{"formula": "TiTaC2", "sg": "P4/mmm", "xc": "PET-OMAD-S (machine-learned potential)", "entropy at 298.15 K [J/(mol K)]": 66.52}
{"formula": "ordered Sc₀.₇₅In₀.₂₅N", "sg": "#139", "xc": "PET-OMAD-S (machine-learned potential)", "entropy at 298.15 K [J/(mol K)]": 35.84}
{"formula": "potassium indium telluride (KInTe₂)", "sg": "#140", "xc": "PET-OMAD-S (machine-learned potential)", "entropy at 298.15 K [J/(mol K)]": 190.76}
{"formula": "TaVN2", "sg": "P-6m2", "xc": "PBEsol", "entropy at 298.15 K [J/(mol K)]": 56.76}
{"formula": "B₂AlP₂Sb", "sg": "#156", "xc": "PET-OMAD-S (machine-learned potential)", "entropy at 298.15 K [J/(mol K)]": 113.76}
{"formula": "Be", "sg": "#194", "xc": "PBEsol", "entropy at 298.15 K [J/(mol K)]": 8.750, "expt.": "standard entropy = 9.5 J/(mol K) (298.15 K)"}
{"formula": "sodium yttrium sulfide (NaYS₂)", "sg": "#166", "xc": "PET-OMAD-S (machine-learned potential)", "entropy at 298.15 K [J/(mol K)]": 122.76}
{"formula": "GaScIn2N4", "sg": "R-3m", "xc": "PET-OMAD-S (machine-learned potential)", "entropy at 298.15 K [J/(mol K)]": 173.60}